Computed values

[AM05] orthorhombic ZnMgNa2SbAs (Pmm2): conventional cell volume = 144.4 Å³, number of formula units Z = 1